Calculated properties

- C<sub>3</sub>MoNbTa (P-3m1): MS-B86bl cell volume V 130.4 Å³, number of atoms in the cell 12, volume per atom 10.86 Å³
- SiSe2 (P3121): PBEsol unit cell volume (9 atoms) 221.9 Å³, volume per atom 24.66 Å³
- Hf<sub>6</sub>NZn<sub>6</sub> (Fd-3m): r2SCAN+rVV10 unit cell volume 1665 Å³, number of formula units Z 8
- Cu<sub>3</sub>O<sub>6</sub>Sc (Cmmm): r2SCAN volume of the conventional unit cell (20 atoms) 202.8 Å³
- Th2Co17 (R-3m): r2SCAN cell volume V (hexagonal axes) 733.6 Å³, number of atoms in the cell 57
- BC<sub>2</sub>LiO<sub>6</sub> (C222<sub>1</sub>): r2SCAN unit-cell volume 424.0 Å³, number of formula units Z 4, volume per atom 10.60 Å³
- ordered Cd<sub>0.75</sub>Zn<sub>0.25</sub>S<sub>0.125</sub>Se<sub>0.875</sub> (P3m1): rev-vdW-DF2 unit cell volume (16 atoms) 442.2 Å³, volume per atom 27.64 Å³
- AsFe<sub>3</sub>P<sub>2</sub>Ti<sub>3</sub> (P-62m): mBEEF cell volume (9 atoms) 110.5 Å³, volume per atom 12.28 Å³